Computed values

tetragonal Ag₂FePd₃ [P4/mmm, tetragonal] by DFT-PBEsol (remark: doubtful: it relaxed to a cell whose proportions differ from the given one's by over 8%) -> B0 164 GPa